Computed values

Crystal & Symmetry & Method & abs(E$_{VBM}$↑ − E$_{VBM}$↓) [eV] & Quasiparticle renormalization factor Z at the VBM & Z(CBM) \\
\hline
tetragonal Ni$_2$ZnO$_4$ & I4$_1$/a & GW (G0W0@HSE06) & 0.95 & 0.73 & 0.71 \\